Calculated properties

- Hf$_2$Au$_2$In (space group P4$_2$/mnm, no. 136): DFT-r2SCAN volume of the conventional unit cell 397.7 Å³, number of formula units Z 4
- B2 TiFe: BLYP volume of the conventional unit cell (2 atoms) 26.60 Å³, volume per atom 13.30 Å³
- barium titanium sulfide (space group R$\bar{3}$c, no. 167): DFT-r2SCAN volume of the conventional unit cell (hexagonal axes, Z = 6) 671.7 Å³
- LiPd$_4$CuAl$_2$ (space group R$\bar{3}$m, no. 166): DFT-PBEsol volume of the conventional unit cell (hexagonal axes) 319.4 Å³, number of formula units Z 3, volume per atom 13.31 Å³
- RbTlGe$_2$Cl$_6$ (space group R3, no. 146): DFT-r2SCAN (remark: doubtful: it relaxed to a cell whose proportions differ from the given one's by over 8%) volume of the conventional unit cell (hexagonal axes, 30 atoms) 930.6 Å³, volume per atom 31.02 Å³
- CaIn2O4 (space group I4/mmm): DFT-r2SCAN volume of the conventional unit cell 183.2 Å³, number of formula units Z 2
- WMn3Pd12 (space group P4/mmm): DFT-r2SCAN volume of the conventional unit cell 237.9 Å³, number of atoms in the cell 16
- Li$_3$RhO$_3$ (space group P1, no. 1): DFT-r2SCAN volume of the conventional unit cell 123.3 Å³, number of formula units Z 2, volume per atom 8.810 Å³
- MgSe$_2$ (space group C2/c, no. 15): PET-OMAD-S (machine-learned potential) volume of the conventional unit cell 287.6 Å³, number of atoms in the cell 12
- NaCl-type indium monotelluride: MACE-MPA-0 (machine-learned potential) volume of the conventional unit cell (8 atoms) 249.6 Å³
- chalcopyrite copper aluminum disulfide: MS2 volume of the conventional unit cell (16 atoms) 293.1 Å³, volume per atom 18.32 Å³
- ZrSi$_4$Ge$_5$ (space group I$\bar{4}$m2, no. 119): DFT-PBEsol volume of the conventional unit cell (20 atoms) 450.9 Å³, volume per atom 22.55 Å³
- NbWGe$_2$Si$_2$ (space group P4mm, no. 99): DFT-r2SCAN volume of the conventional unit cell 88.84 Å³, number of atoms in the cell 6
- Ho2Fe2Ge2N (space group C2/m): DFT-r2SCAN volume of the conventional unit cell (14 atoms) 225.5 Å³, volume per atom 16.11 Å³
- BaHfSb$_2$ (space group R$\bar{3}$m, no. 166): DFT-PBEsol volume of the conventional unit cell (hexagonal axes) 370.2 Å³, number of atoms in the cell 12, volume per atom 30.85 Å³
- VNiSi (space group C2/m, no. 12): HSE03 volume of the conventional unit cell 144.8 Å³, number of formula units Z 4